Q: What does DFT (r2SCAN) give for RhPdIn2 (Fm-3m)?
A: The unit-cell volume is 271.2 Å³, the number of formula units Z is 4 and the volume per atom is 16.95 Å³.

Q: What does DFT (r2SCAN) give for ferroelectric lithium metaniobate?
A: The volume of the conventional unit cell (hexagonal axes) is 316.7 Å³ and the number of atoms in the cell is 30.

Task: estimate the DFT (r2SCAN) result for Pt2BeAl (P4/mmm).
Answer: volume of the unit cell 51.36 Å³ and number of formula units Z 1

Q: What does optB86b-vdW give for AgCuIn (I4mm)?
A: The conventional cell volume is 102.1 Å³ and the number of formula units Z is 2.

Q: What does SevenNet-0 (machine-learned potential) give for Hf2PtNiGe2 (R3m)?
A: The unit cell volume (hexagonal axes) is 326.8 Å³ and the number of formula units Z is 3.

Task: estimate the r²SCAN+rVV10 result for Zr3HgO (Pm-3m).
Answer: unit cell volume (Z = 1) 88.70 Å³

Q: What does DFT (LDA) give for MnFeCo6 (P4/mmm)?
A: The volume of the unit cell is 78.04 Å³ and the number of formula units Z is 1.

Task: estimate the PET-OMat-S (machine-learned potential) result for Cs2NaGaF6 (Fm-3m).
Answer: unit cell volume (Z = 4) 691.8 Å³

Task: estimate the MACE-MPA-0 (machine-learned potential) result for SnGe4CSi14 (P1).
Answer: conventional cell volume 409.3 Å³, number of formula units Z 1 and volume per atom 20.47 Å³

Q: What does SOGGA give for Sc2AgGa3 (P3m1)?
A: The volume of the conventional unit cell (Z = 1) is 106.4 Å³.

Task: estimate the DFT-PBEsol result for trisodium thioantimonite (Na3SbS3) (R3m).
Answer: conventional cell volume (hexagonal axes, Z = 3) 539.9 Å³

Task: estimate the r²SCAN+rVV10 result for Na2PdBr6 (P21/c).
Answer: conventional cell volume (18 atoms) 472.5 Å³ and volume per atom 26.25 Å³

Task: estimate the MACE-MPA-0 (machine-learned potential) result for RuO2 (P42/mnm).
Answer: unit cell volume 65.83 Å³ and number of formula units Z 2

Task: estimate the r²SCAN+D4 result for cubic Laves phase LuAl2.
Answer: cell volume V 452.9 Å³ and number of atoms in the cell 24

Q: What does r²SCAN+rVV10 give for HgGaAlSiAs4 (P-421m)?
A: The volume of the unit cell (Z = 2) is 369.8 Å³.

Q: What does DFT (LDA) give for Ti2NiAl5 (P2)?
A: The cell volume (Z = 1) is 116.9 Å³.